Simulation summary

compound; space group; functional; volume of the conventional unit cell (Z = 6) [Å³]
LiBaSb; Amm2; HSEsol; 549.4